{"formula": "VTi2O5", "sg": "C2/c", "xc": "r2SCAN+U", "isochoric heat capacity (50 K) [J/(mol K)]": 11.2, "isochoric heat capacity (100 K) [J/(mol K)]": 47.2, "isochoric heat capacity (200 K) [J/(mol K)]": 113.6, "isochoric heat capacity (298 K) [J/(mol K)]": 149.6, "isochoric heat capacity (600 K) [J/(mol K)]": 184.0, "isochoric heat capacity (1000 K) [J/(mol K)]": 193.6}
{"formula": "Sr2PtSb2", "sg": "C2/m", "xc": "r2SCAN+rVV10", "energy above hull [meV/atom]": 57, "cohesive energy [eV/atom]": 4.17, "states at Fermi level [per eV per atom]": 0.52, "unenhanced Sommerfeld coefficient [mJ/(mol K²)]": 6.05, "density [g/cm³]": 6.96, "formation energy with spin-orbit coupling [eV/atom]": -1.033}
{"formula": "infinite-layer SrCuO2", "sg": "P4/mmm", "xc": "PBEsol+DMFT", "electronic heat capacity coefficient γ [mJ/(mol K²)]": 2.832}
{"formula": "Pd5AuP", "sg": "P4/mmm", "xc": "DFT-r2SCAN", "energy above hull [meV/atom]": 13, "cohesive energy [eV/atom]": 4.23, "states at Fermi level [per eV per atom]": 0.41, "unenhanced Sommerfeld coefficient [mJ/(mol K²)]": 6.86, "density [g/cm³]": 11.74, "formation energy with spin-orbit coupling [eV/atom]": -0.330}